## CrWSi₂C₄ (space group P3m1)
SevenNet-0 (machine-learned potential) results
remark: without LO-TO splitting
highest Γ-point phonon frequency: 796 cm^-1

## Mo₂WTa (space group Cmmm)
EAM (force field) results
remark: without LO-TO splitting
highest Γ-point phonon frequency: 249 cm^-1

## AlZnPd₂Sr (space group I4̄m2)
PET-OMat-S (machine-learned potential) results
remark: without LO-TO splitting
highest Γ-point phonon frequency: 242 cm^-1

## Sr2Ag2NiO2Se2 (space group I4/mmm)
DFT-PBEsol results
remark: without LO-TO splitting
highest Γ-point phonon frequency: 431 cm^-1

## AlMnAgTe₃ (space group Cm)
DFT-HSE06 results
remark: not the ground state; without LO-TO splitting
highest Γ-point phonon frequency: 333 cm^-1

## Tl2BeF4 (space group Pnma)
DFT-r2SCAN results
remark: without LO-TO splitting
highest Γ-point phonon frequency: 835 cm^-1

## Zn₃PdRh₂ (space group P4/mmm)
PET-OMAD-S (machine-learned potential) results
remark: without LO-TO splitting
highest Γ-point phonon frequency: 226 cm^-1

## AuNaBaF₆ (space group C2)
DFT-r2SCAN results
remark: without LO-TO splitting
highest Γ-point phonon frequency: 630 cm^-1

## CaZn₂B₂O₆ (space group P3̄)
r²SCAN+rVV10 results
remark: without LO-TO splitting
highest Γ-point phonon frequency: 1262 cm^-1

## BaZn2Ni (space group R3m)
DFT-HSE06 results
remark: without LO-TO splitting
highest Γ-point phonon frequency: 204 cm^-1

## LiH₂C₅O₄ (space group P1̄)
DFT-r2SCAN results
remark: without LO-TO splitting
highest Γ-point phonon frequency: 3213 cm^-1

## ScLuSe₂ (space group P4/mmm)
DFT-PBEsol results
remark: without LO-TO splitting
highest Γ-point phonon frequency: 226 cm^-1

## Al₃CoSc₃Si₂ (space group P6̄2m)
DFT-PBEsol results
remark: without LO-TO splitting
highest Γ-point phonon frequency: 389 cm^-1

## InPtY (space group P6̄2m)
DFT-r2SCAN results
remark: without LO-TO splitting
highest Γ-point phonon frequency: 177 cm^-1

## PbZnAg₂Se₄ (space group I4̄)
SevenNet-0 (machine-learned potential) results
remark: without LO-TO splitting
highest Γ-point phonon frequency: 178 cm^-1

## Al₃PtLa₂ (space group R3̄m)
BEEF-vdW results
remark: without LO-TO splitting
highest Γ-point phonon frequency: 302 cm^-1

## ZnCu₂I₄ (space group I4̄2m), +2% uniaxial strain along [100], other dimensions held
DFT-PBEsol results
remark: without LO-TO splitting
highest Γ-point phonon frequency: 173 cm^-1

## TaLaMg₂O₆ (space group C2/m)
DFT-PBEsol results
remark: without LO-TO splitting
highest Γ-point phonon frequency: 795 cm^-1

## EuPdP (space group P63/mmc)
DFT-r2SCAN results
remark: without LO-TO splitting
highest Γ-point phonon frequency: 308 cm^-1

## AmO2 (space group Fm-3m), +2.25% biaxial strain in the (001) plane, other dimensions held
DFT-r2SCAN results
remark: without LO-TO splitting
highest Γ-point phonon frequency: 434 cm^-1

## Bi₆TeO₁₂ (space group R3̄)
r²SCAN+rVV10 results
remark: without LO-TO splitting
highest Γ-point phonon frequency: 707 cm^-1

## Ni₂ZrP₂ (space group I4/mmm)
HSEsol results
remark: without LO-TO splitting
highest Γ-point phonon frequency: 501 cm^-1

## InScN₂ (space group P4/nmm)
r²SCAN+D3(BJ) results
remark: without LO-TO splitting
highest Γ-point phonon frequency: 611 cm^-1

## cobalt sulfate (space group Pnma)
r²SCAN+U results
remark: without LO-TO splitting
highest Γ-point phonon frequency: 1216 cm^-1

## orthorhombic yttrium tungstate
DFT-r2SCAN results
remark: without LO-TO splitting
highest Γ-point phonon frequency: 1019 cm^-1

## Rh₈Zr (space group I4/mmm)
PET-OMat-S (machine-learned potential) results
remark: without LO-TO splitting
highest Γ-point phonon frequency: 213 cm^-1

## Pb₂Mn (space group I4/mcm)
DFT-r2SCAN results
remark: without LO-TO splitting
highest Γ-point phonon frequency: 159 cm^-1

## Ba2AgAuSb2 (space group Pc), +1% uniaxial strain along [100], other dimensions held
SevenNet-0 (machine-learned potential) results
remark: without LO-TO splitting
highest Γ-point phonon frequency: 130 cm^-1

## LaGdCuTiO6 (space group Pc)
r²SCAN+U results
remark: without LO-TO splitting
highest Γ-point phonon frequency: 745 cm^-1

## NiLa (space group R3̄m)
PET-OMat-S (machine-learned potential) results
remark: without LO-TO splitting
highest Γ-point phonon frequency: 249 cm^-1

## Al₇Cu₅ (space group Amm2)
EAM (force field) results
remark: without LO-TO splitting
highest Γ-point phonon frequency: 309 cm^-1

## PbCa₄Te₅ (space group I4/mmm), at 0.5 GPa
DFT-PBEsol results
remark: without LO-TO splitting
highest Γ-point phonon frequency: 189 cm^-1